formula & space group & theory & result \\
\hline
RhNi3Al4 & P4/mmm & mBEEF & cell volume (Z = 1) 95.99 Å³; volume per atom 12.00 Å³ \\
GeBi2Se2Te2 & R-3m & MS-B86bl & cell volume (hexagonal axes, Z = 3) 586.6 Å³ \\
Ba4AsSe2Br & P2/m & r2SCAN meta-GGA & cell volume 300.0 Å³; number of atoms in the cell 8 \\
ordered Cd0.5Zn0.5Te & P3m1 & r2SCAN meta-GGA & cell volume 382.5 Å³; number of atoms in the cell 12; volume per atom 31.88 Å³ \\
AgNdO2 & I4_1/amd & SevenNet-0 (machine-learned potential) & cell volume (16 atoms) 258.1 Å³ \\
SnZnS2 & P-6m2 & rev-vdW-DF2 & cell volume (Z = 2) 218.7 Å³ \\
Ca4AgSnN2 & Amm2 & PET-OMAD-S (machine-learned potential) & cell volume (16 atoms) 328.6 Å³ \\
B4N3P & Cm & PET-MAD-S 1.6 (machine-learned potential) & cell volume 116.6 Å³; number of formula units Z 2 \\
MnMoF5 & P1 & r²SCAN+U & cell volume (7 atoms) 102.7 Å³ \\
K3CaPu2O6 & C2/m & r²SCAN+U & cell volume (Z = 2) 401.5 Å³ \\
Pb2SnZrO6 & P4/mmm & DFT (PBEsol) & cell volume (Z = 1) 138.6 Å³ \\
ScSI & Pmmn & r2SCAN meta-GGA & cell volume (6 atoms) 186.5 Å³ \\
Pd23ZnSb12Te12 & R3 & r2SCAN meta-GGA & cell volume (hexagonal axes, Z = 3) 3073 Å³; volume per atom 21.34 Å³ \\
GeC7 & P-43m & r2SCAN meta-GGA & cell volume 57.71 Å³; number of formula units Z 1; volume per atom 7.214 Å³ \\
InGa4As5 & Imm2 & GFN1-xTB (tight binding) & cell volume 483.5 Å³; number of formula units Z 2 \\
Ga5InSb6 & P3m1 & DFT (PBEsol) & cell volume (Z = 1) 355.2 Å³; volume per atom 29.60 Å³ \\
V2AlC MAX phase & P63/mmc & r²SCAN+rVV10 & cell volume (8 atoms) 94.00 Å³ \\
CdCuOS & P4/nmm & DFT (PBEsol) & cell volume (Z = 2) 126.3 Å³; volume per atom 15.78 Å³ \\
HfTiZr6Pd4 & I4mm & r2SCAN meta-GGA & cell volume (24 atoms) 466.6 Å³; volume per atom 19.44 Å³ \\
RbLaPbF6 & P3 & SevenNet-0 (machine-learned potential) & cell volume 151.6 Å³; number of formula units Z 1 \\
Ga7As5Sb2 & R3m & PET-OMAD-S+D3(BJ) (machine-learned potential) & cell volume (hexagonal axes) 987.1 Å³; number of atoms in the cell 42; volume per atom 23.50 Å³ \\
Rh3Zn2Sb & P-3m1 & r2SCAN meta-GGA & cell volume (6 atoms) 87.06 Å³ \\
Nb2CoB2 & Immm & r2SCAN meta-GGA & cell volume 110.7 Å³; number of formula units Z 2 \\
MoRh & P4/mmm & PET-OMat-S (machine-learned potential) & cell volume 29.47 Å³; number of atoms in the cell 2 \\
CsKAg2ZrS4 & P2 & MACE-MPA-0 (machine-learned potential) & cell volume 268.2 Å³; number of formula units Z 1 \\
CsTlBr3 & Fm-3m & DFT (PBEsol) & cell volume (Z = 8) 1501 Å³ \\
FeCo3PdNi3 & P-4m2 & PET-OMat-S (machine-learned potential) & cell volume 92.18 Å³; number of atoms in the cell 8 \\
KRbLaBiSe4 & P2/m & r²SCAN+SOC & cell volume 261.2 Å³; number of formula units Z 1 \\
TiIr2O6 & Cmmm & r2SCAN meta-GGA & cell volume (Z = 4) 380.9 Å³; volume per atom 10.58 Å³ \\
BaLaSmCuO5 & Cmmm & r²SCAN+U & cell volume (Z = 4) 529.2 Å³ \\
In4NAsSb2 & P3m1 & PET-OMat-S (machine-learned potential) & cell volume (Z = 1) 234.9 Å³ \\
Ba2PbSn3O9 & P4/mmm & DFT (PBEsol) & cell volume (15 atoms) 207.6 Å³ \\